Simulation summary

* Sc3Fe4Ge4 (Immm): r²SCAN, with independent particles film extinction coefficient at 365 nm 2.29, refractive index n of the film at 365 nm 2.66
* hexagonal TlAu<sub>2</sub>TbAs<sub>2</sub> (P6<sub>3</sub>/mmc, hexagonal): r²SCAN, with independent particles film extinction coefficient at 365 nm 2.18, refractive index n of the film at 365 nm 3.06
* orthorhombic AlInO<sub>2</sub> (Pna2<sub>1</sub>, orthorhombic): r²SCAN+rVV10 with the gap of HSE06, with independent particles film extinction coefficient at 365 nm 1.21, refractive index n of the film at 365 nm 3.52
* hexagonal SnZnLa (P6<sub>3</sub>/mmc, hexagonal): r²SCAN, with independent particles film extinction coefficient at 365 nm 2.64, refractive index n of the film at 365 nm 2.35
* MnGaAl2 (P42/mnm): r²SCAN, with independent particles film extinction coefficient at 365 nm 2.77, refractive index n of the film at 365 nm 3.80
* AgCdSb (F-43m): r²SCAN, with independent particles film extinction coefficient at 365 nm 3.27, refractive index n of the film at 365 nm 1.83
* monoclinic Cr<sub>2</sub>YSbO<sub>8</sub> (P2<sub>1</sub>, monoclinic): r²SCAN+U with the gap of HSE06, with independent particles film extinction coefficient at 365 nm 0.31, refractive index n of the film at 365 nm 2.56